DFT results

Q: What does DFT (r2SCAN) give for La3Ni2Pd2Si4 [Immm]?
A: The cell volume is 428.8 Å³ and the number of atoms in the cell is 22.

Q: What does MACE-MPA-0 (machine-learned potential) give for Rh2NiAg3 [C2/m]?
A: The volume of the conventional unit cell is 185.3 Å³ and the number of atoms in the cell is 12.

Task: estimate the rVV10 result for W2Mo2S7Se [#156].
Answer: volume of the unit cell 226.8 Å³, number of formula units Z 1 and volume per atom 18.90 Å³

Task: estimate the r2SCAN+D3(BJ) result for Sc2In2SeS5 [#8].
Answer: unit cell volume (20 atoms) 477.8 Å³ and volume per atom 23.89 Å³